Calculated properties

When Al on Si's site in Zn2GeSiN4 in P21 (in equilibrium with the phases into which the crystal would decompose) is calculated with r2SCAN with HSE06 band edges (remark: further charges may be stable), the formation energy E_f of the defect with charge 0 for a Fermi level at the top of the valence band is 2.29 eV and the formation energy E_f of the defect with charge -1 for a Fermi level at the top of the valence band is 2.98 eV.
When a silicon atom occupying a gallium lattice site (SiGa) in Ga5Bi3O12 in Ia-3d, cubic (defect on 24d at 0.38, 0, 0.25, under the growth conditions where it forms most easily) is calculated with r2SCAN with HSE06 band edges (remark: further charges may be stable), the formation energy E_f of the defect with charge +1 for a Fermi level at the top of the valence band is -1.36 eV and the formation energy E_f of the defect with charge -1 for a Fermi level at the top of the valence band is 7.45 eV.
We ran r2SCAN with HSE06 band edges on Cl on O's site in Lu4Hf3O12 in P-1 (site 2i at 0.41 0.58 0.18, in the growth that favours it most) (remark: further charges may be stable) and found that its formation energy E_f of the defect with charge +1 for a Fermi level at the top of the valence band is -1.96 eV and its formation energy E_f of the defect with charge 0 for a Fermi level at the top of the valence band is 3.12 eV.
When a nitrogen atom occupying a selenium lattice site (NSe) in Ca2SrSe3 in P-3m1, trigonal (2d (1/3, 2/3, z) with z = 0.82, growth limit where the defect's ΔHf is lowest) is calculated with r2SCAN+rVV10 with HSE06 band edges, the formation energy E_f of the defect with charge +3 for a Fermi level at the top of the valence band is 1.85 eV, the formation energy E_f of the defect with charge +2 for a Fermi level at the top of the valence band is 1.42 eV, the formation energy E_f of the defect with charge +1 for a Fermi level at the top of the valence band is 1.90 eV, the formation energy E_f of the defect with charge 0 for a Fermi level at the top of the valence band is 2.17 eV and the formation energy E_f of the defect with charge -1 for a Fermi level at the top of the valence band is 3.21 eV.
We ran r2SCAN with HSE06 band edges on a silver vacancy (VAg) in Ag2P3 in C2/m, monoclinic (lattice site 4h, frac. coords 0 0.1 0.5, in the growth limit where the defect forms most readily) and found that its formation energy E_f of the defect with charge +1 for a Fermi level at the top of the valence band is 1.34 eV and its formation energy E_f of the defect with charge -1 for a Fermi level at the top of the valence band is 1.31 eV.
We ran r2SCAN with HSE06 band edges on interstitial sulfur (S_i) in CuHoS2 in Pnma, orthorhombic (in the growth limit that most favours this defect) (remark: further charges may be stable) and found that its formation energy E_f of the defect with charge 0 for a Fermi level at the top of the valence band is 1.31 eV and its formation energy E_f of the defect with charge -2 for a Fermi level at the top of the valence band is 4.77 eV.
We ran r2SCAN+rVV10 with HSE06 band edges on antisite antimony on the gallium sublattice (SbGa) in Al2GaSb3 in Cc, monoclinic (in the growth limit that most favours this defect) (remark: further charges may be stable) and found that its formation energy E_f of the defect with charge +2 for a Fermi level at the top of the valence band is 0.53 eV, its formation energy E_f of the defect with charge +1 for a Fermi level at the top of the valence band is 0.96 eV and its formation energy E_f of the defect with charge 0 for a Fermi level at the top of the valence band is 1.76 eV.
When a carbon atom occupying an oxygen lattice site (CO) in columbite TiO2 (in the growth limit that most favours this defect) is calculated with r2SCAN with HSE06 band edges (remark: further charges may be stable), the formation energy E_f of the defect with charge -2 for a Fermi level at the top of the valence band is 9.71 eV.
We ran r2SCAN+rVV10 with HSE06 band edges on an interstitial hydrogen atom (H_i) in SnCuLa3Se7 in P6_3, hexagonal (in the growth limit that most favours this defect) (remark: further charges may be stable) and found that its formation energy E_f of the defect with charge +1 for a Fermi level at the top of the valence band is 0.79 eV and its formation energy E_f of the defect with charge -1 for a Fermi level at the top of the valence band is 2.98 eV.
We ran r2SCAN+rVV10 with HSE06 band edges on an oxygen atom occupying a sulfur lattice site (OS) in BiS2 in C2/m, monoclinic (Wyckoff position 4i (0.16, 0, 0.84), at the chemical potential limit that most favours the defect) and found that its formation energy E_f of the defect with charge +4 for a Fermi level at the top of the valence band is 0.20 eV, its formation energy E_f of the defect with charge +3 for a Fermi level at the top of the valence band is 0.82 eV, its formation energy E_f of the defect with charge +2 for a Fermi level at the top of the valence band is 0.79 eV and its formation energy E_f of the defect with charge 0 for a Fermi level at the top of the valence band is 0.86 eV.
We ran r2SCAN with HSE06 band edges on an antimony atom occupying a germanium lattice site (SbGe) in trirutile Li2GeF6 (in the growth limit that most favours this defect) and found that its formation energy E_f of the defect with charge +1 for a Fermi level at the top of the valence band is -4.35 eV and its formation energy E_f of the defect with charge -1 for a Fermi level at the top of the valence band is 6.80 eV.
We ran r2SCAN with HSE06 band edges on interstitial potassium (K_i) in β-K2CO3 (in the growth limit that most favours this defect) (remark: further charges may be stable) and found that its formation energy E_f of the defect with charge 0 for a Fermi level at the top of the valence band is 2.99 eV.
We ran r2SCAN with HSE06 band edges on interstitial S in Sc2S3 in Fddd (in the growth that favours it most) (remark: further charges may be stable) and found that its formation energy E_f of the defect with charge 0 for a Fermi level at the top of the valence band is 1.45 eV.
We ran r2SCAN+rVV10 with HSE06 band edges on a scandium vacancy (VSc) in Sc2Te3 in Fddd, orthorhombic (Wyckoff position 16g (0.12, 0.12, 0.37), chemical potential limit giving the lowest defect formation energy) and found that its formation energy E_f of the defect with charge 0 for a Fermi level at the top of the valence band is 1.70 eV, its formation energy E_f of the defect with charge -1 for a Fermi level at the top of the valence band is 1.71 eV, its formation energy E_f of the defect with charge -2 for a Fermi level at the top of the valence band is 1.74 eV and its formation energy E_f of the defect with charge -3 for a Fermi level at the top of the valence band is 1.81 eV.
When a selenium vacancy (VSe) in Ga2Cu2SeS3 in C2, monoclinic (in the growth limit that most favours this defect) is calculated with r2SCAN with HSE06 band edges, the formation energy E_f of the defect with charge +2 for a Fermi level at the top of the valence band is 1.36 eV, the formation energy E_f of the defect with charge +1 for a Fermi level at the top of the valence band is 2.52 eV, the formation energy E_f of the defect with charge 0 for a Fermi level at the top of the valence band is 1.78 eV, the formation energy E_f of the defect with charge -1 for a Fermi level at the top of the valence band is 3.31 eV and the formation energy E_f of the defect with charge -2 for a Fermi level at the top of the valence band is 5.01 eV.
We ran r2SCAN with HSE06 band edges on a magnesium atom occupying a lithium lattice site (MgLi) in AlLi3N2 in Ia-3, cubic (in the growth limit that most favours this defect) (remark: further charges may be stable) and found that its formation energy E_f of the defect with charge +1 for a Fermi level at the top of the valence band is -1.87 eV and its formation energy E_f of the defect with charge 0 for a Fermi level at the top of the valence band is 2.21 eV.